DFT results

DFT-r2SCAN run on TlMnScSe3 (space group Cmcm) finished: mean local plus induced spin moment per Mn atom = 4.84 μB
r2SCAN+rVV10 run on BaGdCl5 (space group C2/c) finished: m*_DOS (electrons) = 36 m₀, 300 K effective density of conduction-band states NC = 5.4e+21 per cm³, energy difference from the first conduction band to the next with the same spin = 0.00 eV, exchange splitting between the conduction band minima of the two spin channels = 0.87 eV, hole eff. mass = 1.4 m₀, valence-band density-of-states effective mass = 1.0 m₀
r2SCAN shifted to the HSE06 gap run on RbCdB3O6 (space group C2/c) finished: direct absorption onset at α = 1 μm⁻¹ = 6.05 eV, computed onset energy in excess of the band gap Eg = 0.54 eV, direct absorption onset at α = 10 μm⁻¹ = 7.10 eV, absorption coefficient at 589 nm from direct transitions = 0.00 per μm, ideal PCE at 0.5 μm absorber thickness (direct transitions only) = 0.0 %
DFT-r2SCAN run on CaRuGa4 (space group Pmma) finished: C_abs/V of a small sphere in water (400–700 nm) = 13 μm²/μm³, C_abs/V of a small sphere in water (700–1350 nm) = 6.4 μm²/μm³
DFT-r2SCAN run on Fe6Ge2Si (space group P-62m) finished: Ge magnetic moment = -0.10 μB, Si magnetic moment = -0.11 μB
r2SCAN+rVV10 run on Tl2MnSiS4 (space group C2/c) finished: Bader volume averaged over Tl sites = 29.9 Å^3, Bader volume averaged over Mn sites = 13.7 Å^3, Bader volume averaged over Si sites = 5.5 Å^3, Bader volume averaged over S sites = 30.3 Å^3
r2SCAN shifted to the HSE06 gap run on CsTcF6 (space group R-3m) finished: ordinary index no at 589 nm (E ⊥ c) = 1.69, c-axis refractive index at 589 nm = 1.68
r2SCAN+rVV10 run on BaNiSb2 (space group Cmcm) finished: ε′(633 nm) = -2.2, imaginary part of the dielectric constant at a wavelength of 633 nm = 13
DFT-r2SCAN run on V6CrSn (space group Pm-3), 119Sn Mössbauer spectrum finished: Sn isomer shift δ (vs. CaSnO3 or SnO2) = 1.51 mm/s, Sn quadrupole splitting = 0.00 mm/s
DFT-r2SCAN run on Sc4BiSbSe2 (space group P2/m) finished: density of states at the Fermi energy including spin-orbit interaction = 0.50 per eV per atom
DFT-HSE06 run on CuGeF4 (space group C2/c) finished: computed Eg = 2.76 eV
r2SCAN+U run on ScGaTiO5 (space group P21/c) finished: net spin moment = 0.00 μ_B/atom
rVV10 run on Hf4Si3GeS4 (space group I-42m), at the lattice parameters of Nb4Si3GeS4 (remark: without LO-TO splitting) finished: top zone-centre optical mode = 418 cm-1
DFT-r2SCAN run on NaBaP3O6N3H3 (space group C2/m) finished: Fröhlich α (electrons) = 2.98, conduction-band polaron binding energy = 147 meV, electron effective mass including polaronic renormalisation = 0.94 m₀, Fröhlich α (holes) = 8.32, mean polar LO phonon energy = 47 meV
PBEsol+DMFT at 600 K with a fixed double counting run on Mn2CN (space group P-6m2), double counting: fixed, bands: pbesol, kelvin: 600 finished: smaller of the magnetic-ion shares of the valence and conduction band edge states in DMFT, taken as 0 when no gap exists or a wide band sets it = 0.00 %, mean persistent Mn moment (DMFT) = 0.61 μB
DFT-r2SCAN run on Sc2PtSi6 (space group Cmmm), elements: metals finished: lowest antisite pair formation energy = 1.34 eV
DFT-r2SCAN run on V5Si4 (space group P41212) finished: formation energy per atom = -0.51 eV atom⁻¹
r2SCAN+rVV10 run on Ba3Au3As2 (space group Cmcm) finished: resistivity–mean free path product along the worst axis = 337 ×10⁻¹⁶ Ω m²
HSE06+D3(BJ) run on TaCoTe2 (space group P21/c) finished: DOS within ~0.4 eV of EF = 0.252 states/eV per atom
r2SCAN+rVV10 run on Cs3Ag2CaCl9 (space group P-3m1) finished: reflectivity at 450 nm = 2 %, reflectivity at 550 nm = 12 %, reflectivity at 633 nm = 13 %, reflectivity at 650 nm = 10 %
PET-OMAD-S (machine-learned potential) run on TaW3B4 (space group Pmm2) finished: formation energy per atom = -0.54 eV atom⁻¹
r2SCAN+rVV10 run on C26H36B10O8 (space group P-1) finished: number of electrons in occupied 2p states per C atom = 2.8, C 2p-band center vs. VBM (occupied states) = -4.54 eV, number of electrons in occupied 1s states per H atom = 0.8, H 1s-band center vs. VBM (occupied states) = -4.23 eV, number of electrons in occupied 2p states per B atom = 2.2, B 2p-band center vs. VBM (occupied states) = -3.71 eV
r2SCAN+U run on Rb7Fe2O8 (space group P21/c) finished: energy above hull (E_hull) = 0.0 meV per atom, density = 4.02 g/cc
DFT-r2SCAN run on Pb3Zr2TiO9 (space group Cm) finished: bulk elastic modulus = 121 GPa